Task: estimate the MS0 result for Li₄CuNI₂ (No. 71).
Answer: unit cell volume 313.8 Å³ and number of atoms in the cell 16

Task: estimate the rVV10 result for 3R-tantalum disulfide.
Answer: unit cell volume (hexagonal axes) 180.0 Å³, number of formula units Z 3 and volume per atom 20.00 Å³

Task: estimate the optPBE-vdW result for Pb₂SnS₂Se (No. 156).
Answer: unit cell volume 166.9 Å³ and number of formula units Z 1

Q: What does r2SCAN+SOC give for FrAgSnCl₂F₄ (No. 5)?
A: The volume of the unit cell (Z = 2) is 462.1 Å³.

Task: estimate the r²SCAN result for TiCo6Ge6 (P6/mmm).
Answer: cell volume 163.8 Å³ and number of formula units Z 1

Q: What does r²SCAN give for Ti₂PdCu₃ (No. 15)?
A: The volume of the unit cell (Z = 4) is 326.9 Å³ and the volume per atom is 13.62 Å³.

Q: What does GGA-PBEsol give for Cd₅S₂Se₂Te (No. 166)?
A: The unit cell volume (hexagonal axes) is 666.7 Å³, the number of atoms in the cell is 30 and the volume per atom is 22.22 Å³.

Q: What does GGA-PBE give for HoIr (Pm-3m)?
A: The volume of the conventional unit cell (2 atoms) is 39.64 Å³.